DFT results

Crystal & Functional & Shortest nearest-neighbour distance across the interface [Å] & Dipole potential step across the interface [eV] \\
\hline
B2 YAg(100) on a tetragonal SrHCl(001) substrate & r2SCAN+rVV10 & 2.83 & 0.69 \\
rhombohedral Bi(0001) on a cubic BaF$_2$(111) substrate, lattice match 2 & r2SCAN+rVV10 & 3.05 & 0.277 \\